Computed values

Within AM05, MnCaO2 [Pmmn] (under 2 GPa) is found to have a largest single-site spin moment (m_max) of 4.414 μ_B.
La6Ge2Te3S [C2/m] was studied in r2SCAN+rVV10, where its S-3p N(EF) per eV per S atom equals 0.032.
PbCdF6 [R-3] was studied in r2SCAN shifted to the HSE06 gap, where its photon energy at which the direct absorption coefficient reaches 1 μm⁻¹ equals 4.83 eV, its calculated absorption edge offset above Eg equals 0.53 eV, its photon energy at which the direct absorption coefficient reaches 10 μm⁻¹ equals 5.37 eV, its absorption coefficient at 589 nm from direct transitions equals 0.00 per μm and its ideal solar cell efficiency η (thickness L = 0.5 μm, direct absorption) equals 0.0 %.
C6H7N3OS [P21/c] (at 3 GPa) was studied in r2SCAN+D3(BJ)-ATM, where its calculated minimum vertical band gap equals 2.351 eV.
Within HSE06 + spin-orbit coupling, positive charge carriers (holes) in SnCaF6 [Fm-3m] (remark: The holes are so heavy that they may hop rather than move in bands, which the calculation assumes) is found to have a peak thermoelectric power factor per relaxation time at 300 K of 27 ×10¹⁰ W/(m K² s), a peak thermoelectric power factor per relaxation time at 600 K of 31 ×10¹⁰ W/(m K² s) and a peak thermoelectric power factor per relaxation time at 900 K of 30 ×10¹⁰ W/(m K² s).
CsMoO11N3 [C2] was studied in r2SCAN, where its ion-clamped dielectric constant equals 2.50, its phonon contribution to the static permittivity equals 3.17, its refractive index n equals 1.58, its optical birefringence equals 0.109, its optical reflectivity at photon energies below Eg equals 0.051 and its electronic polarizability equals 19.8 Å³ per formula unit.
Within r2SCAN+rVV10, ZnAu2(CN)8·8H2O [P-1] is found to have a rigidity modulus of 7.6 GPa, a Young's modulus E of 20.2 GPa, a Poisson ratio of 0.33, a calculated density of 2.65 g cm⁻³, a bulk modulus of 16.6 GPa and an AU of 3.5.
Within HSE06, CoBaTe2O8 [C2/m] is found to have a calculated VBM–CBM gap of 2.53 eV.
ReNbSSe3 [P3m1] was studied in rVV10, where its formation enthalpy equals -0.54 eV atom⁻¹.
Within r2SCAN, UAuSi [P-6m2] is found to have an EFG asymmetry parameter η at the Si site of 0.12.
Within r2SCAN+U, KMnCl3 [P4/mbm] is found to have a ratio of bulk modulus to shear modulus of 1.99, a longitudinal wave velocity of 4.66 km/s, a transverse sound velocity of 2.55 km/s, an average speed of sound of 2.85 km/s, a Debye temperature (ΘD) of 290 K and a minimum lattice thermal conductivity κ_min of 0.63 W/m·K.
Zn3Zr3Hf2 [Immm] was studied in r2SCAN, where its imaginary part of the interband dielectric function at 3 eV equals 15 and its imaginary part of the interband dielectric function at 5 eV equals 7.6.